Simulation summary

compound & space group & case & theory & remark & result & lab value \\
\hline
intermetallic Pt2Ag2Zn & #139 & - & hybrid DFT (HSE06) & - & computed band gap Eg 0.00 eV & - \\
MnZr2O5 (manganese zirconium oxide) & #63 & - & r2SCAN+U & - & computed Eg^dir 3.44 eV & - \\
ZnBeGe2N4 & I-4 & - & G0W0 with spin-orbit coupling & - & computed band gap Eg 4.08 eV & - \\
K2TlSnBr6 (potassium thallium tin bromide) & #14 & - & r2SCAN+rVV10 & - & DOS at the Fermi level 0.17 per eV per atom & - \\
La6BiAs2S3 & #12 & - & r2SCAN+rVV10 & - & density of states at the Fermi energy including spin-orbit interaction 0.39 per eV per atom & - \\
intermetallic LaIrZn & #62 & - & DFT (r2SCAN) & - & elastic modulus c11 145 GPa; elastic modulus c12 81.6 GPa; elastic modulus c13 69.6 GPa; elastic modulus c22 139 GPa; elastic modulus c23 98.8 GPa; elastic modulus c33 140 GPa & - \\
Na2Zn(OH)4 (sodium tetrahydroxyzincate) & #14 & (10-1) face, NaO termination above H & DFT (r2SCAN) & - & E_surf 0.43 J/m2 & - \\
AuPS4 & #2 & - & r2SCAN with spin–orbit coupling & The undoped crystal's own electrons and holes change the coefficient by 10 μV/K or more up to 10¹⁸ per cm³ at 900 K, and the second set's often at heavier doping and lower temperature too. Those values hang on the gap, and on giving electrons and holes the same relaxation time. r2SCAN usually makes a gap too narrow. HSE06 gives these bands a gap of 1.90 eV & undoped Seebeck coefficient at 600 K -170 μV/K; undoped Seebeck coefficient at 900 K -55 μV/K & - \\
V4ZnC2S & #187 & - & DFT (r2SCAN) & - & number of electrons in occupied 3d states per V atom 4.0; occupied V 3d band centre relative to EF -2.88 eV; number of electrons in occupied 3d states per Zn atom 10; occupied Zn 3d band centre relative to EF -7.01 eV; number of electrons in occupied 2p states per C atom 3.3; occupied C 2p band centre relative to EF -4.70 eV & - \\
(010)-oriented intermetallic Y2Rh3AuHg2 surface & #47 & - & r2SCAN+rVV10 & - & E_surf 1.64 J/m2 & - \\
Ni8As (nickel arsenide) & #139 & - & DFT (r2SCAN) & - & average Bader charge of Ni 0.02 e; average Bader charge of As -0.16 e & - \\
chalcopyrite magnesium silicon nitride & - & +1.5% uniaxial strain parallel to [110] & DFT (r2SCAN) & - & cell length a 4.627 Å; unit-cell parameter c 7.906 Å; density ρ 3.155 g cm⁻³; mean nearest-neighbour distance 1.836 Å; minimum first-shell distance around Si 1.750 Å; longest Si–X distance (X = first-shell neighbor) 1.752 Å & unstrained MgSiN2 (Pna21): density 3140 kg/m³ (ceramic, 300 K) \\
CuCoPdO4 (copper cobalt palladium oxide) & #74 & - & r2SCAN+U & - & number of electrons in occupied 3d states per Cu atom 9.7; band center ε_3d − E_VBM of occupied Cu states -1.25 eV; number of electrons in occupied 3d states per Co atom 7.2; band center ε_3d − E_VBM of occupied Co states -2.70 eV; number of electrons in occupied 4d states per Pd atom 8.0; band center ε_4d − E_VBM of occupied Pd states -4.21 eV & - \\
K2ReN3 (potassium rhenium nitride) & #63 & - & r2SCAN shifted to the HSE06 gap & - & n∞ 2.26; optical dielectric constant 5.11; n(589 nm) 2.48; long-wavelength Δn 0.176; birefringence (λ = 589 nm) 0.637; direct optical absorption onset E_onset at 1 μm⁻¹ 1.67 eV & - \\
SrZr5N7 (strontium zirconium nitride) & #63 & - & DFT (r2SCAN) & - & main component Vzz of the EFG tensor at Sr 4.88 ×10²¹ V/m²; quadrupole asymmetry parameter for strontium 0.89; magnitude of e²qQ/h at the Sr site 36.0 MHz; highest nuclear quadrupole resonance frequency of strontium 5.60 MHz & - \\
Ba8Ge2Si & #12 & - & DFT (r2SCAN) & - & computed Eg^dir 0.13 eV & - \\
BiGaSeTe2 & R-3m & - & DFT (r2SCAN) & doubtful: it includes the strain energy of another functional's geometry & enthalpy of formation -0.28 eV per atom & - \\
C2N2H5Cl & Cmc21 & sheet, 3 layers & r2SCAN+D3(BJ) & - & cleaving energy 0.39 J/m2 & - \\
WVS4 (tungsten vanadium sulfide) & #164 & - & rVV10 & - & average DOS within approximately ±0.4 eV of the Fermi level 0.246 states/eV per atom; electron spin polarization in an energy window around EF -35.58 %; maximum local spin moment 0.780 μ_B & - \\
Tm3B5O12 & #53 & Be substitutional on B (Be(B)), Wyckoff position 8i (0.2, 0.47, 0.15) & r2SCAN with HSE06 band edges & further charges may be stable; 4f levels left out & (-/0) defect level above the top of the valence band 1.50 eV; (-/0) defect level below the bottom of the conduction band 5.67 eV & - \\
K2Mn(SeO4)2·2H2O & P-1 & - & r2SCAN+U & - & average K vibrational frequency ωav 121 1/cm; average Mn vibrational frequency ωav 184 1/cm; average H vibrational frequency ωav 1690 1/cm; average Se vibrational frequency ωav 330 1/cm; average O vibrational frequency ωav 421 1/cm & - \\
Hf (hafnium metal) & #194 & - & DFT (r2SCAN) & - & Hf RMS displacement per axis at 298 K 0.078 Å & - \\
Cs24Pr7CrO24 (cesium praseodymium chromium oxide) & #8 & - & r2SCAN0 & - & density ρ 4.94 g cm⁻³; E_hull (compound itself excluded from the hull) 85 meV per atom & - \\
Ti3NbSn2C2 (titanium niobium tin carbide) & #156 & - & DFT (r2SCAN) & - & imaginary dielectric function ε2 (interband only) at 0.5 eV 38; imaginary dielectric function ε2 (interband only) at 0.75 eV 45; imaginary dielectric function ε2 (interband only) at 1 eV 31; imaginary dielectric function ε2 (interband only) at 1.25 eV 20; imaginary dielectric function ε2 (interband only) at 1.5 eV 18; imaginary dielectric function ε2 (interband only) at 2 eV 15 & - \\